With r2SCAN, we obtain for Al5Ga2Ge3Sb6 (Imm2) a total spin moment of 0.00 μB/formula unit.
Calculations on alpha-sodium iridate with r2SCAN (remark: the magnetic order is undecided) yield a net moment per formula unit of 0.00 μB.
With r2SCAN, we obtain for Ti5Sc3C8 (R-3m) a magnetic moment of 0.00 μB/formula unit.
Calculations on NiBaSi2 (Pmmn) with r2SCAN yield a net magnetic moment per f.u. of 0.00 μB.
With r2SCAN, we obtain for Al20BiGd11O48 (F222) (remark: the magnetic order is undecided) a total magnetic moment of 7.00 μB per formula unit.
Calculations on CaBi (P4/mmm) with r2SCAN yield a total magnetic moment of 0.00 μB per formula unit.
With r2SCAN, we obtain for Al2Cd2C (R-3m) a total magnetization of 0.00 μB per formula unit.
With PBE, we obtain for titanium oxybromide (TiOBr) (Pmmn) (remark: it relaxed far from the starting structure) a net moment of 0.00 μB/formula unit.
With PBEsol, we obtain for SnCdPtPd (Cmcm) a total spin moment of 0.00 μB per formula unit.
With r²SCAN+rVV10, we obtain for Cr3SeI7 (P3m1) a magnetic moment of 9.00 μB per formula unit.
With r2SCAN, we obtain for Ta4TiSc3C8 (R-3m) a total magnetic moment of 0.00 μB/formula unit.
Calculations on SrSb2Te8Se2 (C2221) with HSEsol yield a net magnetic moment per f.u. of 0.00 μB.
With r²SCAN+U, we obtain for Mo2RbF6 (I-4m2) a total magnetic moment per formula unit of 0.00 μB.
With PBE, we obtain for RhCo (C2/m) (remark: another spin order may be lower) a total magnetic moment of 2.12 μB per formula unit.
Calculations on Mo2NbSe2S4 (R3m) with r²SCAN+rVV10 yield a net moment of 0.00 μB/formula unit.
With PBE, we obtain for BaFeSi4O10 (P4/ncc) (remark: in its own antiferromagnetic order) a total spin moment per formula unit of 0.00 μB.
Calculations on CoAgBr3 (R3c) with r²SCAN+rVV10 yield a total magnetic moment of 0.00 μB per formula unit.
With r2SCAN, we obtain for V10Ga6C (P-31m) a magnetic moment of 0.45 μB per formula unit.
With r2SCAN, we obtain for Co4TaTi5 (P4/mmm) (remark: the magnetic order is undecided) a net magnetic moment of 3.33 μB/formula unit.
Calculations on NiTi2O5 (Cmcm) with r2SCAN yield a net magnetic moment per f.u. of 0.00 μB.
Calculations on BiLaBa2O6 (R-3) with r²SCANh yield a total magnetic moment of 0.00 μB/formula unit.
With r2SCAN, we obtain for IrReSi3 (Pcca) a magnetic moment of 0.00 μB/formula unit.
Calculations on SrSiN2 (R-3m) with r2SCAN yield a total magnetic moment of 0.00 μB per formula unit.
Calculations on P4S5I2 (P1) with r2SCAN yield a total magnetic moment of 0.00 μB per formula unit.
With HISS, we obtain for Ta2Mo5Co (Pmmm) (remark: another spin order may be lower) a net magnetic moment of 1.76 μB per formula unit.
Calculations on Al3Ba2Si (P-6m2) with r2SCAN yield a net moment of 0.00 μB/formula unit.
Calculations on Sr3InB3O9 (R-3) with HSE06 yield a magnetic moment of 0.00 μB per formula unit.
With r2SCAN, we obtain for KFeHf2O6 (Amm2) (remark: not the ground state) a net moment per formula unit of 5.0 μB.
Calculations on Ru2GdB2 (Fddd) with PBEsol yield a total magnetic moment per formula unit of 6.99 μB.
With r²SCAN+rVV10, we obtain for CdPb2O2Br2 (C2/m) a net moment per formula unit of 0.00 μB.
Calculations on FeRhMnHf (F-43m) with PBEsol (remark: another spin order may be lower) yield a net moment per formula unit of 4.28 μB.
With HSE06, we obtain for CoAs2O6 (P-31m) a total magnetic moment of 0.00 μB/formula unit.